Computed values

At the DFT (r2SCAN) level, intermetallic PdPt$_{2}$Zn$_{4}$ in No. 139 shows a spectral reflectance R(λ) at 450 nm of 49 %, a spectral reflectance R(λ) at 550 nm of 54 %, a spectral reflectance R(λ) at 633 nm of 61 % and a spectral reflectance R(λ) at 650 nm of 63 %.
According to SCAN, Cu$_{2}$SnSeTe$_{2}$ in No. 36 (remark: doubtful: it includes the strain energy of another functional's geometry) has a formation energy of -0.15 eV/atom.
At the r²SCAN shifted to the HSE06 gap level, barium scandium fluoride (BaSc$_{2}$F$_{8}$) in No. 5 shows a principal refractive index at 589 nm (axis inclined 23° to c) of 1.50, a real part of the refractive index for E ∥ b at 589 nm of 1.50 and a refractive index for 589 nm light polarised at an angle of 12° to the a-axis of 1.52.
At the hybrid DFT (HSE06) level, the (110) surface of Cs3AlO3 in P21/c (ending in Cs over Cs, O (out of CsO), CsO, Cs, AlO, O, AlO, Cs, O (out of CsO) and CsO, from the bulk band edges) shows a valence band maximum below the vacuum level of 3.26 eV.